Task: estimate the r2SCAN result for monoclinic Li₂NpS₃ in C2/m, no. 12.
Answer: heat of formation -1.72 eV/atom

Q: What does r2SCAN give for tetragonal V₃Cr₂Ru in P4/mmm, no. 123?
A: The heat of formation is -0.19 eV/atom.

Task: estimate the SevenNet-0+D3(BJ) (machine-learned potential) result for monoclinic ordered BaZn₀.₂₅Cd₀.₇₅OS in Cm, no. 8.
Answer: heat of formation -1.78 eV/atom

Q: What does rev-vdW-DF2 give for cubic MnGa₄ in Im-3m, no. 229?
A: The heat of formation is -0.18 eV/atom.

Task: estimate the r2SCAN+rVV10 result for Rb3AlP2 in Ibam.
Answer: heat of formation -0.59 eV/atom

Task: estimate the r2SCAN result for LaHTe in P-6m2.
Answer: heat of formation -1.49 eV/atom

Task: estimate the r2SCAN result for monoclinic NiRu₂Ir₆ in C2/m, no. 12.
Answer: heat of formation -0.01 eV/atom

Task: estimate the PBEsol result for Cu2In2SO3 in Cm.
Answer: heat of formation -0.90 eV/atom

Q: What does r2SCAN give for orthorhombic Ce₂GeTaN₅ in Cmc2₁, no. 36?
A: The heat of formation is -1.24 eV/atom.

Q: What does r2SCAN+rVV10 give for orthorhombic Ba₄AuS₃ in Pmmm, no. 47?
A: The heat of formation is -1.94 eV/atom.

Q: What does PBEsol give for trigonal Ni₂Au in P-3m1, no. 164?
A: The heat of formation is 0.18 eV/atom.

Task: estimate the SCAN+rVV10 result for orthorhombic Hf₂MgSi₂ in Immm, no. 71 (remark: doubtful: it includes the strain energy of another functional's geometry).
Answer: heat of formation -0.56 eV/atom